Computed values

Crystal  Symmetry  System  Theory  Remark  Result
AlCu5Pt4  P-1, No. 2  -  r²SCAN  -  elastic constant C45 -0.1 GPa; elastic constant C46 19.5 GPa; elastic constant C56 20.4 GPa
InHfSc2C  P4/mmm, No. 123  +0.5% uniaxial strain along [110]  GGA-PBEsol  -  volume 18.1 Å3/atom
MgNi2PdN  P4/mmm  -  r²SCAN  -  hyperbolic window width 0.00 eV; mean imaginary part of the interband dielectric function from 800 to 2500 nm 23
Ba3IrN3  P63/m  -  r²SCAN  -  magnetic moment per atom 0.00 μ_B/atom
ordered ZrSe2.5S0.5  Pm, No. 6  -  r²SCAN+rVV10  -  bulk modulus B 39 GPa
trirutile Bi2MgO6 (110)/cubic GaP (110) heterointerface  -  -  r²SCAN+rVV10 with HSE06 band edges  -  band offset VBM(Bi2MgO6) − VBM(GaP) -1.59 eV; band offset CBM(Bi2MgO6) − CBM(GaP) -2.73 eV
C8H9NSe  P-1  +1.5% biaxial strain in the (001) plane, other dimensions held  rVV10  -  calculated band gap 1.90 eV
MgSrSbF  P4/nmm, No. 129  -  r²SCAN  -  elastic constant C11 98.3 GPa; elastic constant C12 17.7 GPa; elastic constant C13 31.6 GPa; elastic constant C33 60.8 GPa; elastic constant C44 28.1 GPa; elastic constant C66 23.7 GPa
Co2Sc2Ge  C2/c, No. 15  -  r²SCAN + SOC  -  orbital magnetic moment of scandium with spins along the b axis -0.001 μB; orbital magnetic moment of cobalt with spins along the b axis 0.044 μB
PtSe  P42/mmc, No. 131  (110) slab  r²SCAN  -  surface formation energy 0.85 J m-2
wurtzite BeO  P63mc, No. 186  boron at the beryllium position complexed with a hydrogen interstitial  HSE  B_Be–H_i(-4) may not be converged; shallow levels aren't counted  most negative stable charge state -4 e
non-crystalline Zr0.95La0.05O1.44N0.36  -  -  r²SCAN+rVV10  a learned potential made the glass; this method failed its lab check; its conductivities tend to be low  k_AF (T = 600 K) 1.15 W/(m K)
beta-Cs2SO4  -  oxygen self-interstitial, in the growth that favours it most  r²SCAN with HSE06 band edges  -  formation energy with the Fermi level at midgap 2.79 eV
α-cristobalite AlPO4  -  n-type conduction  HSE06 + SOC  -  Seebeck coefficient S at T = 900 K and doping concentration 1e+18 cm⁻³ -558 μV/K; Seebeck coefficient S at T = 900 K and doping concentration 1e+19 cm⁻³ -361 μV/K; Seebeck coefficient S at T = 900 K and doping concentration 1e+20 cm⁻³ -176 μV/K
Pt2ZrLi  P4/mmm, No. 123  -  HSE  -  D(E) averaged from about 0.2 eV below to about 0.2 eV above E_F 0.245 states/eV per atom; mean carrier speed at the Fermi energy 8.183 10⁵ m/s
LaIrAg  Imma  -  r²SCAN  -  D(E) averaged from about 0.2 eV below to about 0.2 eV above E_F 0.466 states/eV per atom
Bi2SeS2  R3m, No. 160  -  r²SCAN with the gap of HSE06, with independent particles  -  k (film, λ = 365 nm) 3.13; thin-film refractive index (n) at λ = 365 nm 4.87
cubic perovskite MnPbO3  -  -  r²SCAN+U  -  E_form -1.55 eV atom⁻¹
AlSiAsS  P3m1  -  r²SCAN+rVV10 shifted to the HSE06 gap  -  long-wavelength refractive index 2.72; electronic contribution to the dielectric constant 7.40; refractive index n (λ = 589 nm) 2.97; long-wavelength birefringence 0.264; optical birefringence at 589 nm 0.318; absorption threshold for vertical transitions at α = 1 μm⁻¹ 2.71 eV
Zn2K2RbF7  I4/mmm, No. 139  -  r²SCAN  -  Rb c-axis RMS displacement at 298 K 0.103 Å; u_rms of Rb perpendicular to c at 298 K 0.102 Å; K c-axis RMS displacement at 298 K 0.105 Å; u_rms of K perpendicular to c at 298 K 0.132 Å; Zn c-axis RMS displacement at 298 K 0.088 Å; u_rms of Zn perpendicular to c at 298 K 0.081 Å
ordered Cs0.5Li0.5TlCl4  R32, No. 155  -  r²SCAN+rVV10  -  E(VB) − E(VB−1) 0.00 eV
Mg5ScY6  Immm, No. 71  -  r²SCAN  -  average atomic basin volume of yttrium from Bader analysis 24.2 Å3; average atomic basin volume of scandium from Bader analysis 43.9 Å3; average atomic basin volume of magnesium from Bader analysis 29.4 Å3
PdIr4Sc5  P4/mmm, No. 123  -  r²SCAN  -  per-atom electron population of the occupied Sc(3d) states 1.8; Sc 3d-band center vs. E_F (occupied states) -2.88 eV; per-atom electron population of the occupied Ir(5d) states 8.1; Ir 5d-band center vs. E_F (occupied states) -3.03 eV; per-atom electron population of the occupied Pd(4d) states 9.3; Pd 4d-band center vs. E_F (occupied states) -3.61 eV
Ba2LaBiO6  C2/m  -4.5% uniaxial strain along [010]  HSE  -  longest La bond length in the first coordination shell 2.400 Å; average transverse strain 1.334 %
AgAlSe2  P-4m2  -  HSE  -  E_form -0.73 eV atom⁻¹
Ga2FeS4  I-42m, No. 121  -  r²SCAN  -  E_above_hull 0.0 meV atom⁻¹; cohesive energy E_c 3.92 eV atom⁻¹; calculated density 3.65 g/cm^3
In2Se3-oct/SnSb2Te4 vdW heterojunction  -  -  HSE06 with r²SCAN's spin-orbit shift  unreliable, as it has next to no gap  calculated band gap E_g of SnSb2Te4 0.585 eV; calculated band gap E_g of In2Se3-oct 1.50 eV
Ni3In2Se2  R-3m  at 8 GPa  r²SCAN  -  volume change -7.641 %
Ti10BSb6  P-31m, No. 162  -  r²SCAN  -  plasma frequency 2.18 eV; root-mean-square Fermi velocity 2.20 ×10⁵ m/s; ρ_0 × λ 24.9 ×10⁻¹⁶ Ω m²; lowest plasma frequency ω_p 1.63 eV; largest principal plasma frequency 2.99 eV; resistivity scaling figure of merit ρλ for the best axis 14.3 ×10⁻¹⁶ Ω m²
irarsite (IrAsS)  P213  holes  r²SCAN + SOC  -  Seebeck coefficient S at room temperature and doping concentration 1e+18 cm⁻³ 587 μV/K; Seebeck coefficient S at room temperature and doping concentration 1e+19 cm⁻³ 390 μV/K; Seebeck coefficient S at room temperature and doping concentration 1e+20 cm⁻³ 203 μV/K; Seebeck coefficient S at room temperature and doping concentration 1e+21 cm⁻³ 85 μV/K
SrZrP2O8  P-1, No. 2  holmium at the strontium position  r²SCAN with HSE06 band edges  further charges may be stable; 4f levels left out  (0/+) CTL above the VBM 4.68 eV; (0/+) CTL below the CBM 1.41 eV
Sc18C2O6N9H  Pmmm, No. 47  -  r²SCAN  -  second-highest principal plasma energy divided by the highest 0.98; solar absorptance of a flat surface 56 %; visible light transmission (VLT) at 200 nm film thickness 2 %; plasmonic quality factor −ε_1/ε_2 at 555 nm 0.00; reflectance (555 nm) 17 %; 555 nm reflectivity contrast between light polarizations 7 points